First-principles data

ZrSnO4 [I41md] by DFT (LDA) => V/N 12.3 Å³/atom